ZrVWSi6 in Fmm2 by DFT-LDA → unit-cell volume 499.9 Å³, number of formula units Z 4, volume per atom 13.89 Å³
As2 B5 Sb3 in Imm2 by DFT-LDA → unit-cell volume (Z = 2) 314.2 Å³
ZnAs2 in Pna21 by HSE → unit-cell volume (12 atoms) 284.4 Å³, volume per atom 23.70 Å³
ordered PbSe₀.₈Te₀.₂ in R3̄m by r2SCAN+rVV10 → unit-cell volume (hexagonal axes, 30 atoms) 897.6 Å³